NaBrF₂ (space group P6₃/mmc) by PBEsol → unit cell volume (Z = 2) 146.3 Å³
ordered CdS₀.₂₅Se₀.₅Te₀.₂₅ (space group R3m) by PBEsol → unit cell volume (hexagonal axes) 545.7 Å³, number of atoms in the cell 24, volume per atom 22.74 Å³
TiFe₂Zn₂₀ (space group Fd3̄m) by r2SCAN → unit cell volume (Z = 8) 2546 Å³, volume per atom 13.83 Å³
Fe₂O(BO₃) (space group Pc) by r2SCAN+U → unit cell volume (56 atoms) 555.5 Å³, volume per atom 9.920 Å³
RuPt (space group P4/mmm) by LDA → unit cell volume (Z = 1) 27.66 Å³
Ba₂CuZn₃Sn₄ (space group P4̄m2) by r2SCAN → unit cell volume (Z = 1) 250.3 Å³
Nb₅Sb₂Te₂ (space group C2/m) by r2SCAN → unit cell volume 393.3 Å³, number of formula units Z 2, volume per atom 21.85 Å³
MnCo7 (space group P-6m2) by HSE06 (remark: doubtful: it relaxed to a cell whose proportions differ from the given one's by over 8%) → unit cell volume 101.4 Å³, number of atoms in the cell 8
Rb₂MoI₄Br₂ (space group I4/mmm) by BEEF-vdW → unit cell volume 753.4 Å³, number of atoms in the cell 18, volume per atom 41.85 Å³
Na₂PO₈I (space group P3) by WC → unit cell volume (12 atoms) 334.6 Å³
face-centered cubic Au by PET-OMAD-S (machine-learned potential) → unit cell volume (4 atoms) 67.75 Å³, volume per atom 16.94 Å³
V₄MnFe₂ (space group C2/m) by r2SCAN → unit cell volume (Z = 2) 179.3 Å³
PtAs₂ (space group Pa3̄) by OFR2 → unit cell volume (12 atoms) 214.6 Å³
Y₂FeAlO₆ (space group P4/mmm) by PET-OMat-S (machine-learned potential) → unit cell volume 105.3 Å³, number of atoms in the cell 10
P (space group P1̄) by HSE06+D3 → unit cell volume 551.8 Å³, number of atoms in the cell 24
CaAsO₃ (space group R3̄) by SevenNet-l3i5+D3(BJ) (machine-learned potential) → unit cell volume (hexagonal axes) 345.4 Å³, number of formula units Z 6